At the r²SCAN+rVV10 level, trigonal ThLi$_{2}$N$_{2}$ (#164) shows a unit cell volume (5 atoms) of 64.50 Å³.
According to r²SCAN+rVV10, half-Heusler FeTaSb has a unit cell volume (12 atoms) of 205.1 Å³.
According to r²SCAN+rVV10, IrPt2AgO6 (R3) has a unit cell volume (hexagonal axes, 30 atoms) of 348.0 Å³ and a volume per atom of 11.60 Å³.
According to vdW-DF-cx, rhombohedral MgBe$_{3}$S$_{2}$Te$_{2}$ (#160) has a unit cell volume (hexagonal axes) of 492.9 Å³ and a number of atoms in the cell of 24.
According to DFT-PBEsol, Sc7GaN8 (Cmmm) has a unit cell volume of 350.8 Å³ and a number of formula units Z of 2.
According to DFT-HSE06, Cu3AsSe2S2 (Cmm2) has a unit cell volume (16 atoms) of 319.1 Å³.
At the DFT-r2SCAN level, HfSn2PtS8 (C2/m) shows a unit cell volume of 544.8 Å³ and a number of atoms in the cell of 24.
According to DFT-r2SCAN, Ni2Pd6Te (I4/mmm) has a unit cell volume of 549.0 Å³ and a number of atoms in the cell of 36.
At the DFT-HSE06 level, cubic Li$_{2}$KSb (#225) shows a unit cell volume of 370.2 Å³ and a number of atoms in the cell of 16.
According to MACE-MPA-0 (machine-learned potential), rhombohedral PtAg$_{4}$ (#166) has a unit cell volume (hexagonal axes) of 258.6 Å³, a number of formula units Z of 3 and a volume per atom of 17.24 Å³.
According to r²SCAN+D4, rhombohedral titanium nitride fluoride (#166) has a unit cell volume (hexagonal axes) of 239.9 Å³ and a number of formula units Z of 6.
At the DFT-PBE level, tetragonal Pd$_{2}$BC$_{2}$ (#139) shows a unit cell volume (Z = 2) of 116.1 Å³ and a volume per atom of 11.61 Å³.
At the N12 level, orthorhombic In$_{3}$AlZr$_{8}$ (#44) shows a unit cell volume of 515.6 Å³, a number of formula units Z of 2 and a volume per atom of 21.48 Å³.
At the DFT-HSE06 level, monoclinic In$_{2}$SSe$_{2}$ (#8) shows a unit cell volume (10 atoms) of 294.7 Å³ and a volume per atom of 29.47 Å³.
According to CHGNet 0.3.0+D3(BJ) (machine-learned potential), cubic YAgRb$_{2}$Cl$_{6}$ (#225) has a unit cell volume (Z = 4) of 1174 Å³.
At the DFT-PBEsol level, rhombohedral Sn$_{2}$Sc$_{3}$LaSr$_{2}$O$_{12}$ (#146) shows a unit cell volume (hexagonal axes, 60 atoms) of 780.3 Å³ and a volume per atom of 13.01 Å³.
According to DFT-HSE06, monoclinic AlZnNi$_{3}$Ca (#10) has a unit cell volume of 89.78 Å³, a number of atoms in the cell of 6 and a volume per atom of 14.96 Å³.
At the DFT-r2SCAN level, cubic PtAsP (#198) shows a unit cell volume of 201.8 Å³ and a number of formula units Z of 4.
According to DFT-r2SCAN, monoclinic InAgSO$_{5}$ (#15) has a unit cell volume of 426.2 Å³ and a number of atoms in the cell of 32.
According to PET-OMAD-S (machine-learned potential), La2Sb (I4/mmm) has a unit cell volume (Z = 4) of 380.5 Å³ and a volume per atom of 31.71 Å³.
According to DFT-r2SCAN, rhombohedral MgB (#166) has a unit cell volume (hexagonal axes, Z = 6) of 151.4 Å³.
According to DFT-PBEsol, In3AlO6 (Cm) has a unit cell volume of 242.8 Å³ and a number of formula units Z of 2.
According to r²SCAN+U, HfVO3 (Pnma) has a unit cell volume of 222.4 Å³ and a number of formula units Z of 4.
At the DFT-r2SCAN level, Na3FeO4 (I4/mmm) (remark: not the ground state) shows a unit cell volume of 205.8 Å³ and a number of atoms in the cell of 16.